DFT results

Ti(0001) (P63/mmc)/SrS(100) (Fm-3m) interface, fit 2
functional: r²SCAN+rVV10
shortest distance across: 2.55 Å
interface dipole: 2.77 eV

MgB2(10-11) (P6/mmm)/AuSn(0001) (P63/mmc) interface
functional: r²SCAN+rVV10
shortest distance across: 2.17 Å

Cmce Ga(001) on Cmc21 Ca3Ti2O7(100)
functional: r²SCAN+rVV10
shortest distance across: 1.98 Å
interface dipole: 2.49 eV

Pmmn TaNi3(010) on F-43m CdS(110)
functional: r²SCAN+rVV10
shortest distance across: 2.17 Å
interface dipole: 0.23 eV

Ta(100) (Im-3m)/MgO(100) (Fm-3m) interface
functional: r²SCAN+rVV10
shortest distance across: 2.44 Å
interface dipole: 2.42 eV

NbN(10-11) (P-6m2)/La2O3(110) (Ia-3) interface
functional: r²SCAN+rVV10
shortest distance across: 1.97 Å
interface dipole: 3.14 eV

Si(111) (Fd-3m)/BAs(110) (F-43m) interface
functional: r²SCAN+rVV10
shortest distance across: 2.05 Å

IrAs3(100) (Im-3)/ZnCr2O4(100) (Fd-3m) interface
functional: r²SCAN+rVV10
shortest distance across: 1.81 Å
interface dipole: -0.19 eV